DFT results

formula & symmetry & theory & remark & effective mass of electrons [mₑ] \\
\hline
SbSe2 & C2/m & r2SCAN+rVV10 & - & 0.31 \\
InGaAlBSb$_{4}$ & I$\bar{4}$, No. 82 & DFT-PBEsol & doubtful & 0.23 \\
BaSr$_{2}$CaZr$_{2}$Ti$_{2}$O$_{12}$ & R3m, No. 160 & DFT-PBEsol & - & 0.90 \\